We ran r2SCAN meta-GGA on Ba6NiIn2 in P21/c and found that its states at the Fermi level per eV per atom of its element (Ba 5d) is 0.46, its states at the Fermi level per eV per atom of its element (Ni 3d) is 0.13, its states at the Fermi level per eV per atom of its element (In 5s) is 0.019 and its states at the Fermi level per eV per atom of its element (In 5p) is 0.97. When SrMgZn11 in C2/m is calculated with r2SCAN meta-GGA, the states at the Fermi level per eV per atom of its element (Sr 4d) is 0.71 and the states at the Fermi level per eV per atom of its element (Zn 3d) is 0.006. We ran r2SCAN meta-GGA on Ti2NiB2 in Cmmm and found that its states at the Fermi level per eV per atom of its element (Ti 3d) is 0.79, its states at the Fermi level per eV per atom of its element (Ni 3d) is 0.74 and its states at the Fermi level per eV per atom of its element (B 2p) is 0.096. We ran r2SCAN meta-GGA on La12ScAl3 in P4/mmm and found that its states at the Fermi level per eV per atom of its element (La 5d) is 1.18, its states at the Fermi level per eV per atom of its element (La 4f) is 0.13, its states at the Fermi level per eV per atom of its element (Sc 3d) is 1.18 and its states at the Fermi level per eV per atom of its element (Al 3p) is 0.66. We ran r2SCAN meta-GGA on V5Mn4Fe in P4/mmm and found that its states at the Fermi level per eV per atom of its element (V 3d) is 0.69, its states at the Fermi level per eV per atom of its element (Mn 3d) is 0.31 and its states at the Fermi level per eV per atom of its element (Fe 3d) is 0.24. When YAgAl4Ge2 in R-3m is calculated with r2SCAN meta-GGA, the states at the Fermi level per eV per atom of its element (Y 4d) is 0.46, the states at the Fermi level per eV per atom of its element (Ag 4d) is 0.019, the states at the Fermi level per eV per atom of its element (Al 3p) is 0.11, the states at the Fermi level per eV per atom of its element (Ge 4s) is 0.013 and the states at the Fermi level per eV per atom of its element (Ge 4p) is 0.11. We ran r2SCAN meta-GGA on Ni2PdSn in Fm-3m and found that its states at the Fermi level per eV per atom of its element (Ni 3d) is 0.66, its states at the Fermi level per eV per atom of its element (Pd 4d) is 0.30, its states at the Fermi level per eV per atom of its element (Sn 5s) is 0.049 and its states at the Fermi level per eV per atom of its element (Sn 5p) is 0.34. When Zr2PTe2 in R-3m is calculated with r2SCAN+rVV10, the states at the Fermi level per eV per atom of its element (Zr 4d) is 0.54, the states at the Fermi level per eV per atom of its element (P 3p) is 0.087, the states at the Fermi level per eV per atom of its element (Te 5s) is 0.007 and the states at the Fermi level per eV per atom of its element (Te 5p) is 0.21. We ran r2SCAN+rVV10 on LaMgBi3 in Pbcm and found that its states at the Fermi level per eV per atom of its element (La 5d) is 0.43, its states at the Fermi level per eV per atom of its element (La 4f) is 0.097, its states at the Fermi level per eV per atom of its element (Bi 6s) is 0.029 and its states at the Fermi level per eV per atom of its element (Bi 6p) is 0.48. We ran r2SCAN meta-GGA on kappa-phase Hf9W4Fe and found that its states at the Fermi level per eV per atom of its element (Hf 5d) is 0.74, its states at the Fermi level per eV per atom of its element (W 5d) is 0.75 and its states at the Fermi level per eV per atom of its element (Fe 3d) is 0.99. We ran r2SCAN meta-GGA on SrY3(BO3)4 in R32 and found that its states at the Fermi level per eV per atom of its element (Sr 4d) is 0.069, its states at the Fermi level per eV per atom of its element (Y 4d) is 0.067, its states at the Fermi level per eV per atom of its element (B 2p) is 0.008 and its states at the Fermi level per eV per atom of its element (O 2p) is 0.72. When LaMg2Cu2 in I4/mmm is calculated with r2SCAN meta-GGA, the states at the Fermi level per eV per atom of its element (La 5d) is 1.30, the states at the Fermi level per eV per atom of its element (La 4f) is 0.13 and the states at the Fermi level per eV per atom of its element (Cu 3d) is 0.080.